DFT results

orthorhombic Co2VScSb2 (Pmn2_1, no. 31) by r²SCAN => isochoric specific heat at 298 K 0.300 J/(g K)
Na2CsNbO4 (I-42m), -2% biaxial strain in the (001) plane by HSE06 => lowest optical phonon at the zone centre (negative if imaginary) 85.54 cm⁻¹
BaPo (Fm-3m) by r²SCAN => volume 46.7 Å³/atom
LiRh2Si2 (P4/mbm), holes by HSE06 with spin–orbit coupling => highest power factor over relaxation time (300 K) 0.20 ×10¹⁰ W/(m K² s), highest power factor over relaxation time (600 K) 0.77 ×10¹⁰ W/(m K² s), highest power factor over relaxation time (900 K) 1.1 ×10¹⁰ W/(m K² s)
monoclinic Zn2Ca2S3Se (Pm, no. 6) by r²SCAN => lowest optical phonon at the zone centre (negative if imaginary) 45.17 cm⁻¹, mean electronic relative permittivity 4.766, long-wavelength refractive index (mean over directions) 2.183
P63/mmc C(0001) on Pnma BaSi2O5(100) by r2SCAN+rVV10 with HSE06 band edges (remark: this method failed a lab check: a barrier's change between two metals on one substrate) => electron barrier 5.01 eV, hole barrier 1.67 eV
AcPt2Pb (Pmma) by r²SCAN => states at the Fermi level 0.35 per eV per atom
cubic Cd3MgSe4 (P-43m, no. 215) by r2SCAN+rVV10 => mean on site force constant (Mg) 97 N/m, mean on site force constant (Cd) 90 N/m, mean on site force constant (Se) 117 N/m
Pt2AuIn (P4/mmm) by r²SCAN => states at the Fermi level 0.20 per eV per atom
monoclinic Ca2Ra3Si2N6 (C2/c, no. 15) by r²SCAN => energy of formation -1.11 eV/atom
tetragonal PtCo3Pd3Mn (P4mm, no. 99), constrained to the MnFe3Co3Pt lattice by GGA-PBEsol => mean distance to the nearest neighbour 2.463 Å, mean distance from the Pd site to its 12 nearest neighbours 2.576 Å
triclinic GaScZnSe3Te (P1, no. 1) by SevenNet-l3i5 (machine-learned potential) => shear modulus (Hill average) 11.31 GPa, Young's modulus (Hill average) 29.58 GPa, Poisson's ratio (Hill average) 0.308, longitudinal speed of sound in a polycrystal 3.037 km/s, transverse speed of sound in a polycrystal 1.600 km/s, elastic Debye temperature 172.9 K